DFT results

According to r2SCAN+rVV10, C7H15ClN2O4 (P1) has a stiffness coefficient c45 of 1.1 GPa, a stiffness coefficient c46 of -1.3 GPa and a stiffness coefficient c56 of 2.1 GPa. At the r2SCAN level, cubic V-Ru compound V3Ru (Fm-3m) shows an imaginary part of the interband dielectric function at 0.5 eV of 74, an imaginary part of the interband dielectric function at 0.75 eV of 70, an imaginary part of the interband dielectric function at 1 eV of 67, an imaginary part of the interband dielectric function at 1.25 eV of 47, an imaginary part of the interband dielectric function at 1.5 eV of 38 and an imaginary part of the interband dielectric function at 2 eV of 34. At the r2SCAN+rVV10 level, Cu3VS4(110) [P-43m] grown on TcP3(100) [Pnma] shows a minimum atom–atom distance between film and substrate of 2.13 Å. At the r2SCAN with HSE06 band edges level, Al at the Zn position (Al_Zn) in orthorhombic Mg2ZnSeS2 (Cmc21) (at the chemical potential limit most favorable to the defect) (remark: further charges may be stable) shows a midgap formation energy of -0.54 eV. At the r2SCAN level, full-Heusler Rh2FeSn (Fm-3m) shows a formation energy from the elements of -0.33 eV per atom. At the r2SCAN+rVV10 level, triclinic C17H10FN3O2 (P-1) shows a principal component of the electric field gradient at the fluorine site of 27.0 ×10²¹ V/m² and a F quadrupolar asymmetry parameter η_Q of 0.17. According to r2SCAN+rVV10, trigonal SrY2Se3 (strontium yttrium selenide) (P-3m1) has a colour parameter L* of 66, an a* (CIELAB colour) of 16, a CIELAB yellow-blue coordinate b* of 53 and a chroma in the CIE L*a*b* colour space of 55. At the r2SCAN+rVV10 with HSE06 band edges level, the Cu2CdGeSe4(001) [I-42m]/InPS4(100) [I-4] heterointerface shows a band offset VBM(Cu2CdGeSe4) − VBM(InPS4) of 2.41 eV and a band offset CBM(Cu2CdGeSe4) − CBM(InPS4) of -0.22 eV. According to r2SCAN, rhombohedral TiNbC2 (titanium niobium carbide) (R-3m) (spin-orbit: if heavy) has a line resistivity at 8 nm linewidth and 300 K (square cross-section, r2SCAN with any spin-orbit coupling correction) of 32.7 μΩ·cm. According to r2SCAN, monoclinic V4Mo2C3As3 (C2/c) has a bare plasma frequency ω_pl of 3.71 eV, a square root of the mean-square Fermi velocity of 3.46 ×10⁵ m/s, a product of resistivity and mean free path of 13.0 ×10⁻¹⁶ Ω m², a smallest principal plasma frequency of 3.48 eV, a maximum plasma energy ħω_p of 3.82 eV and a best-axis ρλ of 11.6 ×10⁻¹⁶ Ω m². At the r2SCAN level, monoclinic C15H16FeO2 (P21) shows a r2SCAN gap without SOC of 3.20 eV. At the r2SCAN level, hexagonal ZrMnGe (zirconium manganese germanide) (P63mc) shows a theoretical E_gap of 0.00 eV.